Computed values

orthorhombic AuSbSe (Pca21, no. 29)
functional: r²SCAN+rVV10
calculated lowest direct bandgap including spin-orbit interaction: 0.60 eV

trigonal Na2PdTeO6 (P-31c, no. 163)
functional: DFT-r2SCAN
calculated lowest direct bandgap including spin-orbit interaction: 2.08 eV

monoclinic Ba2LaTaO6 (P21/c, no. 14)
functional: DFT-r2SCAN
calculated lowest direct bandgap including spin-orbit interaction: 4.22 eV

monoclinic TlSr2NbO6 (P21/c, no. 14)
functional: DFT-r2SCAN
calculated lowest direct bandgap including spin-orbit interaction: 2.90 eV